Formula; Space group; Theory; Volume of the conventional unit cell [Å³]; Number of atoms in the cell
AgGa₄; P4/mmm; r²SCAN+rVV10; 95.30; 5